DFT results

DFT-r2SCAN predicts that substitutional B on the O site in magnesium dioxide in No. 205 (12.5% B) has an average distance from the dopant atom to the nearest neighboring atom of 1.313 angstrom and a volumetric strain based on volume per atom of 12.26 %.